CuHPO₃·2H₂O in P2₁/c, #14 was studied in r2SCAN+rVV10, where its heat of formation equals -1.2 eV atom⁻¹.
Within DFT-r2SCAN, RuCuCo₂Al₄ in I4/mmm, #139 is found to have a heat of formation of -0.5 eV atom⁻¹.
Within r2SCAN+rVV10, Ba2(CN2)Br2 in C2/m is found to have a heat of formation of -1.7 eV atom⁻¹.
ZrVNi2Si4 in P4mm was studied in DFT-HSE06 (remark: doubtful: it includes the strain energy of another functional's geometry), where its heat of formation equals -0.6 eV atom⁻¹.
Within DFT-r2SCAN, HfAl₂Si in I4/mmm, #139 is found to have a heat of formation of -0.4 eV atom⁻¹.
half-Heusler LuNiSb was studied in DFT-r2SCAN, where its heat of formation equals -1.0 eV atom⁻¹.
Cu₃AgBr₂Cl₆ in Cm, #8 was studied in r2SCAN+D3(BJ), where its heat of formation equals -0.7 eV atom⁻¹.
Within DFT-r2SCAN, BaPdAl₂O₅ in P2₁/c, #14 is found to have a heat of formation of -2.7 eV atom⁻¹.
La₂AgAlS₅ in Cmc2₁, #36 was studied in DFT-r2SCAN, where its heat of formation equals -1.8 eV atom⁻¹.
K₂CeO₃ in C2/m, #12 was studied in DFT-r2SCAN, where its heat of formation equals -2.6 eV atom⁻¹.
Within DFT-r2SCAN, GaGeO₃ in P3̄1m, #162 is found to have a heat of formation of -1.8 eV atom⁻¹.
Within DFT-HSE06, beta-SrCN₂ in R3̄m, #166 is found to have a heat of formation of -0.9 eV atom⁻¹. Experimentally, SrCN2 (phase not stated) has a formation enthalpy of -72.5 kcal/mol (298 K).
SrCaSn2O6 in R-3 was studied in DFT-HSE06, where its heat of formation equals -2.3 eV atom⁻¹.
Y₂SiO₄(CO₃) in P1̄, #2 was studied in DFT-r2SCAN, where its heat of formation equals -3.1 eV atom⁻¹.
WZr₂TiN₄ in Pmm2, #25 was studied in SevenNet-l3i5 (machine-learned potential), where its heat of formation equals -1.2 eV atom⁻¹.
Mo2IrRh in P4/mmm was studied in DFT-r2SCAN, where its heat of formation equals -0.3 eV atom⁻¹.
Ba₇Au₅ in C2/m, #12 was studied in DFT-r2SCAN, where its heat of formation equals -0.7 eV atom⁻¹.
Within r2SCAN+rVV10, NaLi2TaSe4 in P-42m is found to have a heat of formation of -1.1 eV atom⁻¹.
HfAlNbN₃ in P3̄m1, #164 (P-3m1 order with 0% unlike pairs) was studied in PET-OMAD-S (machine-learned potential), where its heat of formation equals -1.4 eV atom⁻¹.
Within r2SCAN+rVV10, Am(H₂SO₄)₂(HSO₄)₂ in P1̄, #2 is found to have a heat of formation of -1.4 eV atom⁻¹.
Within DFT (LDA), NbS₂ in P6₃mc, #186 (remark: doubtful: it includes the strain energy of another functional's geometry) is found to have a heat of formation of -1.2 eV atom⁻¹. Experimentally, NbS2 (phase not stated) has a formation enthalpy of -356 kJ/mol (298.15 K).
CaYAg₂Ga₄ in Amm2, #38 was studied in PET-MAD-S 1.6 (machine-learned potential), where its heat of formation equals -0.5 eV atom⁻¹.
Within r2SCAN+rVV10, Cs₂HgCd₂Se₄ in C2/m, #12 is found to have a heat of formation of -0.9 eV atom⁻¹.
CdGe4Te5 in I4/mmm was studied in optB88-vdW (remark: doubtful: it includes the strain energy of another functional's geometry), where its heat of formation equals -0.2 eV atom⁻¹.
ordered ZnSe₀.₂₅Te₀.₇₅ in P3m1, #156 was studied in DFT-HSE06, where its heat of formation equals -0.7 eV atom⁻¹.
CaPb₃Br₈ in R3̄m, #166 was studied in r2SCAN+rVV10, where its heat of formation equals -1.3 eV atom⁻¹.
Within DFT-PBEsol, ordered CdS₀.₆Te₀.₄ in R3m, #160 is found to have a heat of formation of -0.5 eV atom⁻¹.
Within r2SCAN+rVV10, Tl₂DyInI₆ in R3, #146 is found to have a heat of formation of -1.0 eV atom⁻¹.
PdCu₆Ga in P6̄m2, #187 was studied in DFT-r2SCAN, where its heat of formation equals -0.1 eV atom⁻¹.
Within DFT-r2SCAN, Pd₁₅CuZn₄ in P4/mmm, #123 is found to have a heat of formation of -0.3 eV atom⁻¹.
Within r2SCAN+rVV10, dolomite-type SrSn(BO3)2 in R-3 is found to have a heat of formation of -2.7 eV atom⁻¹.
Ti6Ga2N in P-3m1 was studied in DFT-r2SCAN, where its heat of formation equals -0.8 eV atom⁻¹.